When CoIrGa2 (space group P4/mmm, #123) is calculated with r2SCAN, the energy above hull is 78 meV/atom, the cohesive energy is 4.68 eV/atom, the states at Fermi level is 0.20 per eV per atom, the unenhanced Sommerfeld coefficient is 1.88 mJ/(mol K²), the density is 12.41 g/cm³ and the formation energy with spin-orbit coupling is -0.284 eV/atom. When Sr2Pd3ZnGa4 (space group P-4m2, #115) is calculated with r2SCAN, the energy above hull is 30 meV/atom, the cohesive energy is 3.53 eV/atom, the states at Fermi level is 0.45 per eV per atom, the unenhanced Sommerfeld coefficient is 10.7 mJ/(mol K²) and the density is 6.95 g/cm³. When Zr2Mn7 (space group Cm, #8) is calculated with r2SCAN, the energy above hull is 69 meV/atom, the cohesive energy is 3.82 eV/atom, the states at Fermi level is 0.58 per eV per atom, the unenhanced Sommerfeld coefficient is 12.33 mJ/(mol K²) and the density is 6.47 g/cm³. When BiMnSn2Se5 (space group Cmc21) is calculated with r²SCAN+rVV10, the energy above hull is 101 meV/atom, the cohesive energy is 3.40 eV/atom, the states at Fermi level is 0.33 per eV per atom, the unenhanced Sommerfeld coefficient is 7.02 mJ/(mol K²), the density is 6.17 g/cm³ and the formation energy with spin-orbit coupling is -0.429 eV/atom. When CrS2 (space group R-3m) is calculated with r²SCAN+rVV10, the energy above hull is 150 meV/atom, the cohesive energy is 4.03 eV/atom, the states at Fermi level is 0.53 per eV per atom, the unenhanced Sommerfeld coefficient is 3.72 mJ/(mol K²) and the density is 3.56 g/cm³. When K4NaNi3F12 (space group Im-3m, #229) is calculated with r²SCAN+U, the energy above hull is 19 meV/atom, the states at Fermi level is 0.22 per eV per atom, the unenhanced Sommerfeld coefficient is 10.6 mJ/(mol K²) and the density is 3.68 g/cm³. We ran r2SCAN on FePd6Ga (space group P4/mmm, #123) and found that its energy above hull is 35 meV/atom, its cohesive energy is 4.32 eV/atom, its states at Fermi level is 0.67 per eV per atom, its unenhanced Sommerfeld coefficient is 12.64 mJ/(mol K²) and its density is 10.92 g/cm³. When MnAl4 (space group Cm, #8) is calculated with r2SCAN, the energy above hull is 28 meV/atom, the cohesive energy is 3.68 eV/atom, the states at Fermi level is 0.25 per eV per atom, the unenhanced Sommerfeld coefficient is 2.95 mJ/(mol K²) and the density is 3.68 g/cm³. Measurements on MnAl4 (phase not stated) find a density of 3.624 g/cm³ (X-ray). We ran r2SCAN on Pd4Cu5Ag (space group P4/mmm, #123) and found that its energy above hull is 20 meV/atom, its cohesive energy is 3.97 eV/atom, its states at Fermi level is 0.26 per eV per atom, its unenhanced Sommerfeld coefficient is 6.2 mJ/(mol K²) and its density is 10.52 g/cm³. We ran r2SCAN on ScPdAu (space group Cmcm) and found that its energy above hull is 85 meV/atom, its cohesive energy is 4.66 eV/atom, its states at Fermi level is 0.55 per eV per atom, its unenhanced Sommerfeld coefficient is 3.87 mJ/(mol K²), its density is 10.86 g/cm³ and its formation energy with spin-orbit coupling is -0.828 eV/atom. When AuRhSnS3 (space group Cmcm) is calculated with r2SCAN, the energy above hull is 88 meV/atom, the cohesive energy is 3.91 eV/atom, the states at Fermi level is 0.29 per eV per atom, the unenhanced Sommerfeld coefficient is 4.02 mJ/(mol K²), the density is 6.98 g/cm³ and the formation energy with spin-orbit coupling is -0.411 eV/atom. When ordered ZrAs0.5P0.5 (space group R3m, #160) is calculated with r2SCAN, the energy above hull is 48 meV/atom, the cohesive energy is 5.86 eV/atom, the states at Fermi level is 0.17 per eV per atom, the unenhanced Sommerfeld coefficient is 0.78 mJ/(mol K²) and the density is 6.15 g/cm³. We ran r2SCAN on Hf6NiSb2 (space group P-62m) and found that its energy above hull is 0.0 meV/atom, its cohesive energy is 5.87 eV/atom, its states at Fermi level is 0.54 per eV per atom, its unenhanced Sommerfeld coefficient is 11.52 mJ/(mol K²), its density is 12.36 g/cm³ and its formation energy with spin-orbit coupling is -0.553 eV/atom. We ran r2SCAN on La3Y2Pd2 (space group C2/m, #12) and found that its energy above hull is 49 meV/atom, its cohesive energy is 4.51 eV/atom, its states at Fermi level is 1.00 per eV per atom, its unenhanced Sommerfeld coefficient is 16.45 mJ/(mol K²) and its density is 6.43 g/cm³. When MoGa12Al6 (space group R-3, #148) is calculated with r2SCAN, the energy above hull is 118 meV/atom, the cohesive energy is 3.19 eV/atom, the states at Fermi level is 0.35 per eV per atom, the unenhanced Sommerfeld coefficient is 15.4 mJ/(mol K²) and the density is 5.42 g/cm³. When NbRu6In5 (space group Cmmm, #65) is calculated with r2SCAN, the energy above hull is 105 meV/atom, the cohesive energy is 4.81 eV/atom, the states at Fermi level is 0.62 per eV per atom, the unenhanced Sommerfeld coefficient is 17.5 mJ/(mol K²) and the density is 10.85 g/cm³. When Sc2HfNb3N6 (space group C2/m, #12) is calculated with r2SCAN, the energy above hull is 105 meV/atom, the cohesive energy is 6.89 eV/atom, the states at Fermi level is 0.30 per eV per atom, the unenhanced Sommerfeld coefficient is 8.4 mJ/(mol K²), the density is 7.95 g/cm³ and the formation energy with spin-orbit coupling is -1.687 eV/atom. When VFeBeGa (space group F-43m, #216) is calculated with r2SCAN, the energy above hull is 129 meV/atom, the cohesive energy is 4.11 eV/atom, the states at Fermi level is 0.10 per eV per atom, the unenhanced Sommerfeld coefficient is 0.92 mJ/(mol K²) and the density is 6.84 g/cm³. We ran r2SCAN on SrPtP2 (space group P2/m, #10) and found that its energy above hull is 48 meV/atom, its cohesive energy is 4.60 eV/atom, its states at Fermi level is 0.08 per eV per atom, its unenhanced Sommerfeld coefficient is 0.76 mJ/(mol K²), its density is 6.58 g/cm³ and its formation energy with spin-orbit coupling is -1.022 eV/atom. We ran r2SCAN on ZrMnSb2 (space group P-3m1, #164) and found that its energy above hull is 0.0 meV/atom, its cohesive energy is 4.05 eV/atom, its states at Fermi level is 0.40 per eV per atom, its unenhanced Sommerfeld coefficient is 3.72 mJ/(mol K²), its density is 6.87 g/cm³ and its formation energy with spin-orbit coupling is -0.548 eV/atom. We ran r2SCAN on SrBi(BO3)2 (space group C2/c) and found that its energy above hull is 63 meV/atom, its cohesive energy is 5.67 eV/atom, its states at Fermi level is 0.28 per eV per atom, its unenhanced Sommerfeld coefficient is 6.6 mJ/(mol K²), its density is 5.19 g/cm³ and its formation energy with spin-orbit coupling is -2.262 eV/atom. We ran r²SCAN+rVV10 on SrCa2AgN (space group P4/mmm) and found that its energy above hull is 92 meV/atom, its cohesive energy is 3.44 eV/atom, its states at Fermi level is 0.53 per eV per atom, its unenhanced Sommerfeld coefficient is 6.25 mJ/(mol K²) and its density is 3.93 g/cm³. We ran r²SCAN+rVV10 on Li2ScPaTe4 (space group P2/m, #10) and found that its energy above hull is 37 meV/atom, its cohesive energy is 4.23 eV/atom, its states at Fermi level is 0.33 per eV per atom, its unenhanced Sommerfeld coefficient is 6.32 mJ/(mol K²), its density is 6.10 g/cm³ and its formation energy with spin-orbit coupling is -1.184 eV/atom. When Sr6Pt2Ag (space group P-31m, #162) is calculated with r2SCAN, the energy above hull is 38 meV/atom, the cohesive energy is 3.30 eV/atom, the states at Fermi level is 0.54 per eV per atom, the unenhanced Sommerfeld coefficient is 11.52 mJ/(mol K²), the density is 4.74 g/cm³ and the formation energy with spin-orbit coupling is -0.489 eV/atom.